Calculated properties

zinc-blende BeS (space group F4̄3m), -1% uniaxial strain along [110] | r2SCAN+D3(BJ) | strain energy: 0.882 meV atom⁻¹ | uniaxial tensile stress (negative in compression): -1.839 GPa
orthorhombic Ba₂TiSeS₃ (space group Immm) | HSE | computed smallest direct gap: 0.66 eV | computed Eg (with SOC): 0.40 eV | computed minimum direct band gap with spin-orbit coupling: 0.61 eV
orthorhombic Sc₃Cu₄Ge₂Si₂ (space group Immm) | r²SCAN | shear modulus G: 84.6 GPa | Young modulus: 207 GPa | Poisson's ratio (μ): 0.22 | mass per unit volume: 5.84 g/cm3 | hydrostatic bulk modulus: 124 GPa | universal elastic anisotropy index: 0.08
CaZnO2 (space group Pna21), Li on Zn's site | HSE | (+1/-1) defect level above the top of the valence band: 0.93 eV | (+1/-1) defect level below the bottom of the conduction band: 2.92 eV
SrAuAs (space group P-6m2), (11-20) surface, 11.0 Å film | HSE (remark: doubtful: this k-mesh is coarse for a metal) | vacuum work function: 3.7 eV
triclinic As₂Se₃ (space group P1̄), mobile holes (h⁺) | HSE06 with spin–orbit coupling | Seebeck coefficient S at T = 600 K and doping concentration 1e+18 cm⁻³: 588 μV K⁻¹ | Seebeck coefficient S at T = 600 K and doping concentration 1e+19 cm⁻³: 390 μV K⁻¹ | Seebeck coefficient S at T = 600 K and doping concentration 1e+20 cm⁻³: 198 μV K⁻¹ | Seebeck coefficient S at T = 600 K and doping concentration 1e+21 cm⁻³: 50 μV K⁻¹
trigonal FeCrIrO₆ (space group P3̄1c), at 300 K | r2SCAN+U | median mean free path of heat carriers: 25 nm | median heat-carrier speed: 3.1 km s⁻¹ | median lifetime of heat-carrying phonons: 6.3 ps
baddeleyite (ZrO₂), H interstitial defect adjacent to a substitutional Cl impurity at the O site | HSE (remark: shallow levels aren't counted) | most positive stable net charge: 4 e | lowest stable net charge: -1 e
BaO3 (space group Aea2) | HSE | computed electronic band gap: 4.5 eV
NiPt2F8 (space group C2/m) | r2SCAN+U | n(Ni 3d) per atom summed over filled states: 8.1 | DOS-weighted average of E − E_VBM over occupied Ni 3d states: -2.46 eV | n(Pt 5d) per atom summed over filled states: 7.8 | DOS-weighted average of E − E_VBM over occupied Pt 5d states: -2.36 eV | n(F 2p) per atom summed over filled states: 5.6 | DOS-weighted average of E − E_VBM over occupied F 2p states: -4.09 eV
tetragonal Mg₄PdGa (space group I422) | r²SCAN | hyperbolic window width: 0.00 eV | ⟨ε2^inter⟩ (800–2500 nm): 62
tetragonal Ba₄SbAs₂ (space group I4̄2d) | HSE | computed electronic band gap: 0.0 eV
monoclinic CaPtP₂ (space group P2/m) | r²SCAN | reflectance at 450 nm: 41 % | reflectance at 550 nm: 41 % | reflectance at 633 nm: 41 % | reflectance at 650 nm: 41 %
Mg2Ag3Zn (space group Cmmm) | r²SCAN | real permittivity ε′ at 633 nm: -7.0 | imaginary part of the dielectric constant at a wavelength of 633 nm: 8.4
Sn₀.₅₇In₀.₂₂Zn₀.₁₁Ga₀.₁O₁.₇₃ glass | r2SCAN+rVV10 (remark: a learned potential made the glass) | average Born effective charge of Ga: 3.06 e | average Born effective charge of In: 3.37 e | average Born effective charge of O: -2.09 e | average Born effective charge of Sn: 4.08 e | average Born effective charge of Zn: 2.24 e
hexagonal SnMgSeTe (space group P6₃mc) | AK13 | computed electronic band gap: 1.8 eV